tetragonal Sn<sub>2</sub>NbTa<sub>5</sub> (P-4m2); r²SCAN; tin 5p occupation number per atom: 3.0; barycentre of the filled part of the Sn 5p band referenced to the Fermi energy: -3.51 eV
La5Zn (P4/mmm); r²SCAN; real relative permittivity (n² − k²) at 633 nm: -8.5; imaginary dielectric function ε<sub>2</sub>(633 nm): 22
Tl2MnSnTe4 (I-42m); r2SCAN+rVV10 and PBEsol+U; elastic tensor component C<sub>11</sub>: 40.9 GPa; elastic tensor component C<sub>12</sub>: 17.9 GPa; elastic tensor component C<sub>13</sub>: 17.4 GPa; elastic tensor component C<sub>33</sub>: 58.1 GPa; elastic tensor component C<sub>44</sub>: 15.8 GPa; elastic tensor component C<sub>66</sub>: 14.0 GPa
stannite SnCdCu<sub>2</sub>Se<sub>4</sub>, shear strain of +2.25% between the [100] and [001] directions; AM05; elastic strain energy: 1.153 meV atom⁻¹; stress in shear: 0.649 GPa
tetragonal Pd<sub>2</sub>NbHf<sub>3</sub> (P4/mmm); r²SCAN; Nb-site V<sub>zz</sub>: 11.6 ×10²¹ V/m²; Nb-site field-gradient asymmetry parameter: 0.00; magnitude of C<sub>Q</sub>(Nb): 89.7 MHz; highest ν<sub>NQR</sub>(Nb): 14.9 MHz; Pd-site V<sub>zz</sub>: -6.34 ×10²¹ V/m²; Pd-site field-gradient asymmetry parameter: 0.00
cubic ZnSe (Fm-3m); r²SCAN; ħω_p (intraband, unscreened): 2.37 eV; lowest plasmon energy ħω_pl: 0.71 eV; interband transition threshold: 2.31 eV; transparency bandwidth above the plasmon resonance: 1.60 eV; solar absorptivity of the opaque material: 70 %; luminous transmittance of a 10 nm thick film: 60 %
orthorhombic In<sub>4</sub>PtPdBa<sub>2</sub> (Amm2), (001)-oriented surface, half a layer of Ba termination above Ba, 2 In and Pt; r²SCAN; vacuum work function: 1.90 eV
RuCl2F5 (P-1, #2); r2SCAN+rVV10; NN Ru–F separation: 1.84 Å; minimum Cl–Cl interatomic distance: 1.97 Å
hexagonal Ni<sub>4</sub>GdB (P6/mmm); r²SCAN; ħω_p (intraband, unscreened): 3.55 eV; minimum principal-axis bare plasma energy ħω_p,min: 2.75 eV; lowest plasmon energy ħω_pl: 14.69 eV; −Re(ε)/Im(ε) at a wavelength of 633 nm: 0.19; solar absorptivity of the opaque material: 38 %; luminous transmittance of a 10 nm thick film: 21 %
CaRuIrB2 (I-4m2, #119); r²SCAN; shear modulus: 60.4 GPa; elastic modulus (E): 152 GPa; transverse contraction ratio: 0.26; D<sub>calc</sub>: 7.65 g/cm3; B: 94.2 GPa; A^U: 4.3
cubic Ir<sub>6</sub>Ti<sub>2</sub>B (Fm-3m); r²SCAN; D<sub>calc</sub>: 17.00 g/cm3; energy above the convex hull of competing phases: 5 meV atom⁻¹; E<sub>coh</sub>: 7.21 eV atom⁻¹; DOS at the Fermi level: 0.33 per eV per atom
body-centered cubic Li (110) on cubic PtAl (110), lattice match 3; r2SCAN+rVV10; work of separation W<sub>sep</sub>: 2.68 J/m2; shortest nearest-neighbour distance across the interface: 2.47 Å; work function difference (film minus the substrate): -1.51 eV